Simulation summary

## half-Heusler PtSnZr, He(i)
r²SCAN results
remark: in a cell of 12 atoms
Eb of one added He atom: -1.03 eV
lattice volume expansion due to a single helium interstitial: 2.7 Å³